We ran r2SCAN+rVV10 on PdBiSb (P2₁/m, No. 11) and found that its N(E_F) with SOC is 0.44 per eV per atom. We ran DFT (r2SCAN) on V6NiRu (Pm-3) and found that its ħω_p is 3.24 eV, its rms electron group velocity at E_F is 2.83 ×10⁵ m/s and its figure of merit ρ_0λ is 14.1 ×10⁻¹⁶ Ω m².